Calculated properties

At the HSE06 hybrid DFT level, CuFeCoSnGe [Pmma] (spins 90° spiral) (remark: doubtful) shows an energy relative to the FM-initialized state of 63.30 meV per Fe atom.